DFT results

* CoPd2Te2 [Ibam]: phonons alone in PBEsol, at 300 K, with spin-orbit coupling resistivity due to phonon scattering at room temperature, calculated with spin-orbit interaction 21.35 μΩ cm, electron MFP at room temperature, SOC included 11.9 nm